Simulation summary

| crystal | space group | functional | result |
|---|---|---|---|
| SiTe | R-3m | r2SCAN+rVV10 | density of states at the Fermi level with spin-orbit coupling 0.05 per eV per atom |
| TaNb4Ni4P4 | I4/m | DFT-r2SCAN | density of states at the Fermi level with spin-orbit coupling 0.41 per eV per atom; atomisation energy per atom including spin-orbit effects 5.90 eV atom⁻¹ |
| Rb7Au4H | C2/m | DFT-r2SCAN | density of states at the Fermi level with spin-orbit coupling 0.53 per eV per atom |
| Ag2PbCdF8 | I-4m2 | DFT-r2SCAN | density of states at the Fermi level with spin-orbit coupling 0.23 per eV per atom |
| Ta6Cr7 | R-3m | DFT-r2SCAN | density of states at the Fermi level with spin-orbit coupling 0.80 per eV per atom; atomisation energy per atom including spin-orbit effects 5.29 eV atom⁻¹ |
| Sr2IrCu3Ge4 | P-4m2 | DFT-r2SCAN | density of states at the Fermi level with spin-orbit coupling 0.40 per eV per atom |
| Sc3AuC | Pm-3m | DFT-r2SCAN | density of states at the Fermi level with spin-orbit coupling 0.65 per eV per atom |
| Rh4IrZn | Pmmm | DFT-r2SCAN | density of states at the Fermi level with spin-orbit coupling 1.21 per eV per atom; atomisation energy per atom including spin-orbit effects 4.91 eV atom⁻¹ |
| Li4Pu3ZrSe8 | R-3m | DFT-r2SCAN | density of states at the Fermi level with spin-orbit coupling 0.64 per eV per atom |
| Ta2Pd9Zn | P4/mmm | DFT-r2SCAN | density of states at the Fermi level with spin-orbit coupling 0.20 per eV per atom |
| Ag3NiSb3S8 | R-3m | DFT-r2SCAN | density of states at the Fermi level with spin-orbit coupling 0.25 per eV per atom |
| RuIr3Ga4 | I4/mmm | DFT-r2SCAN | density of states at the Fermi level with spin-orbit coupling 0.18 per eV per atom |
| ScMg2Pt9 | P4/mmm | DFT-r2SCAN | density of states at the Fermi level with spin-orbit coupling 0.80 per eV per atom; atomisation energy per atom including spin-orbit effects 5.24 eV atom⁻¹ |
| ordered InSb0.25As0.75 | P-43m | r2SCAN+rVV10 | density of states at the Fermi level with spin-orbit coupling 0.00 per eV per atom |
| Ni3PtSi4 | Pmm2 | DFT-r2SCAN | density of states at the Fermi level with spin-orbit coupling 0.25 per eV per atom; atomisation energy per atom including spin-orbit effects 5.10 eV atom⁻¹ |
| Ca7Sn2GeN2 | Cmmm | DFT-r2SCAN | density of states at the Fermi level with spin-orbit coupling 0.08 per eV per atom |